Computed values

Formula; Space group; Case; Functional; Remark; Result
Nb3AlO6; P6_322, no. 182; -; r²SCAN; -; high-frequency dielectric constant ε∞ (r2SCAN) 8.88
amorphous Si81La13Al6 oxynitride with 9% N; -; -; r²SCAN; a learned potential made the glass; energy of formation (E_form) -2.828 eV per atom
CuGaCrO4; P4122; -; r2SCAN+U; -; "on-site magnetic moment m_Cu -0.69 μB; on-site magnetic moment m_Cr 2.41 μB"
Rh3InSnS2; R-3m; -; r²SCAN; -; "Rh 4d electron count per atom (filled states) 8.2; occupied Rh 4d band center relative to the valence band maximum -2.84 eV; In 5s electron count per atom (filled states) 1.2; occupied In 5s band center relative to the valence band maximum -5.78 eV; In 5p electron count per atom (filled states) 1.7; occupied In 5p band center relative to the valence band maximum -3.68 eV"
non-crystalline Sb41Se59 (at.%); -; -; r2SCAN+rVV10; a learned potential made the glass; "electronic contribution to the dielectric constant 10.4; static dielectric constant 31.2"
chalcopyrite CuGaTe2; I-42d; electrons; HSE06 with spin–orbit coupling; -; "S (600 K, doping 1e+18 cm⁻³) -508 uV/K; S (600 K, doping 1e+19 cm⁻³) -323 uV/K; S (600 K, doping 1e+20 cm⁻³) -179 uV/K; S (600 K, doping 1e+21 cm⁻³) -81 uV/K"
NaCl-type terbium antimonide; -; -; r2SCAN+rVV10; -; "crystal density 7.88 g/cm3; ΔE vs. competing phases -282 meV/atom; N(EF) 0.12 per eV per atom"
Sn3Pd2La; Pbcm, no. 57; -; r²SCAN; -; ρλ product along the least favorable axis 45.7 ×10⁻¹⁶ Ω m²
PaSr2CsO5; Immm, no. 71; -; r2SCAN shifted to the HSE06 gap; -; "direct absorption onset at α = 1 μm⁻¹ 5.51 eV; calculated absorption onset energy minus bandgap 0.34 eV; direct absorption onset at α = 10 μm⁻¹ 5.90 eV; direct absorption coefficient at 589 nm 0.00 per μm; ideal solar cell efficiency for a 0.5 μm thick absorber with direct absorption only 0.0 %"
SnCuNaS3; P2_1/m, no. 11; -; r²SCAN; -; "Vzz(Na) 0.63 ×10²¹ V/m²; electric field gradient asymmetry η at the sodium nucleus 0.70; Na NQCC (absolute value) 1.58 MHz; highest pure quadrupole resonance frequency of sodium 0.850 MHz; Vzz(Cu) 2.17 ×10²¹ V/m²; electric field gradient asymmetry η at the copper nucleus 0.11"
Mn2Pd3In; Cmmm; -; r²SCAN; -; "450 nm reflectance 58 %; 550 nm reflectance 57 %; 633 nm reflectance 55 %; 650 nm reflectance 55 %"
Cu7SrF12; Immm, no. 71; -; r2SCAN+U; -; E_form -1.93 eV per atom